Ga₃Ta₅ (I4/mcm, no. 140) by r²SCAN => cell volume (32 atoms) 530.9 Å³, volume per atom 16.59 Å³
Au₂N₄SeTe (P1, no. 1) by r2SCAN+D3(BJ) => unit cell volume 192.2 Å³, number of formula units Z 1
AgAl4 (R-3m) by rev-vdW-DF2 => unit cell volume (hexagonal axes) 248.4 Å³, number of atoms in the cell 15, volume per atom 16.56 Å³
HfS₈Zr₃ (C2/m, no. 12) by r²SCAN => volume of the conventional unit cell 469.2 Å³, number of formula units Z 2, volume per atom 19.55 Å³